r²SCAN with HSE06 band edges gives a native O interstitial (O_i) in monoclinic lithium niobium oxide (Li3NbO4) [P2/c] an emission width at 300 K (hole capture at charge -2) of 0.79 eV. r²SCAN with HSE06 band edges predicts that substitutional N on the O site (N_O) in monoclinic Ba1 O8 P2 Pd1 [C2/m] (8j site at (0.01, 0.26, 0.31)) has an emission width at 300 K (hole capture at charge -1) of 0.56 eV. r²SCAN with HSE06 band edges predicts that interstitial H (H_i) in triclinic strontium bismuth vanadium oxide (Sr2BiV3O11) [P-1] has an emission width at 300 K (hole capture at charge 0) of 0.74 eV. r²SCAN with HSE06 band edges gives substitutional F on the O site (F_O) in triclinic B6 Ge2 O16 Sr3 [P-1] (2i site at (0.19, 0.32, 0.99)) an emission width at 300 K (hole capture at charge -1) of 1.09 eV. r²SCAN with HSE06 band edges predicts that a missing Mg atom (v_Mg) in hexagonal C1 Mg1 N2 [P6_3/mmc] (remark: further charges may be stable) has an emission width at 300 K (electron capture at charge -1) of 0.59 eV. r²SCAN with HSE06 band edges predicts that substitutional F on the O site (F_O) in cubic Ge1 Mg6 O8 [Fm-3m] (Wyckoff position 24e at (0.23, 0, 0)) has an emission width at 300 K (hole capture at charge -1) of 0.82 eV. r²SCAN with HSE06 band edges predicts that substitutional Zr on the Tm site (Zr_Tm) in orthorhombic perovskite LaTmO3 has an emission width at 300 K (hole capture at charge 0) of 0.63 eV. r²SCAN with HSE06 band edges predicts that a missing S atom (v_S) in tetragonal Dy1 P1 S4 [I4_1/acd] (32g (0.09, 0.11, 0.0)) (remark: further charges may be stable) has an emission width at 300 K (electron capture at charge +1) of 0.57 eV.